Calculated properties

| compound | symmetry | system | theory | r2SCAN superconducting transition temperature at a doping of 0.1 holes per atom [K] | superconducting critical temperature Tc at a hole doping of 0.1 per atom (anisotropic theory, r2SCAN) [K] | r2SCAN electron-phonon coupling constant λ at a doping of 0.1 holes per atom | ω_log (r2SCAN, 0.1 holes/atom) [meV] |
|---|---|---|---|---|---|---|---|
| AgZn₂AlSe₄ | I4̄, no. 82 | carriers: holes, per-atom: 0.1 | r²SCAN | 0.5 | 0.5 | 0.44 | 7.7 |